DFT results

| Crystal | Space group | Functional | E_above_hull [meV/atom] | Crystal binding energy relative to isolated atoms [eV/atom] | DOS at the Fermi level [per eV per atom] | Bare Sommerfeld coefficient [mJ/(mol K²)] | Density [g/cc] |
|---|---|---|---|---|---|---|---|
| hexagonal Ga$_4$YCa | P6/mmm, no. 191 | r²SCAN | 8 | 3.61 | 0.24 | 3.42 | 5.16 |